A15 AlNb3 (Pm-3n, cubic) | PBEsol | volume of the conventional unit cell 135.7 Å³ | number of atoms in the cell 8
orthorhombic NbTaO5 (Pmc21, orthorhombic) | r2SCAN | unit cell volume (14 atoms) 173.1 Å³
trigonal AlIn2As2Sb (P3m1, trigonal) | PET-OMAD-S (machine-learned potential) | unit cell volume (Z = 1) 170.3 Å³ | volume per atom 28.39 Å³
tetragonal In3CuPd4 (P4/mmm, tetragonal) | PET-MAD-S 1.6 (machine-learned potential) | unit cell volume 131.5 Å³ | number of formula units Z 1
NaTlO2 (I41/amd) | PBEsol | unit cell volume (16 atoms) 215.3 Å³
monoclinic Al2Ir3Ti (C2/m, monoclinic) | r2SCAN | volume of the conventional unit cell 167.9 Å³ | number of formula units Z 2 | volume per atom 13.99 Å³
monoclinic Zn2K3CsSe4 (Cm, monoclinic) | PBEsol | unit cell volume 608.2 Å³ | number of atoms in the cell 20
orthorhombic TiLaNSe2 (I212121, orthorhombic) | MACE-MPA-0 (machine-learned potential) | volume of the unit cell 402.9 Å³ | number of formula units Z 4
tetragonal InSc4N5 (P4/nmm, tetragonal) | r2SCAN | volume of the unit cell 1115 Å³ | number of formula units Z 8
Hf3ZrO8 (I-42m) | PBEsol | unit cell volume 260.8 Å³ | number of formula units Z 2
rhombohedral K2CsAs7 (R3, rhombohedral) | r2SCAN | volume of the unit cell (hexagonal axes, 30 atoms) 1102 Å³
monoclinic CrNiF5 (C2/c, monoclinic) | MACE-MPA-0 (machine-learned potential) | unit cell volume 361.2 Å³ | number of atoms in the cell 28